Calculations on pyrite-type GeN2 [Pa-3] with an optimally tuned hybrid (PBE-based, with a spin-orbit correction) yield a calculated Eg,dir − Eg,fund (OT hybrid functional) of 0.51 eV.
Calculations on AgTaP2O6(P2O7) [#19] with an optimally tuned hybrid (PBE-based, with a spin-orbit correction) yield a calculated Eg,dir − Eg,fund (OT hybrid functional) of 0.00 eV.